Computed values

MgCd2WO6 [R3]; r²SCAN; mean atomic volume 12 Å³/atom
KAu3TiSe4 [P-43m]; r²SCAN+rVV10; E_above_hull 150 meV/atom; cohesive energy Ec 3.71 eV per atom; D_calc 6.73 g cm⁻³; DFT+SOC formation energy -0.579 eV per atom
cubic In2O3, vacancy–C defect pair (V_O–C_O); PBE0 (remark: the host may rearrange around C_O–v_O(+4)); (4+/0) thermodynamic transition level above the valence band edge 2.54 eV
Ag2MnPdCl6 [R3]; r²SCAN+U; hole effective mass mh* in the (001) plane 2.5 m₀; mh* along c 10 m₀